Simulation summary

With DFT-PBEsol, we obtain for ScCu2InO4 in P-3m1 an E_form of -1.78 eV per atom.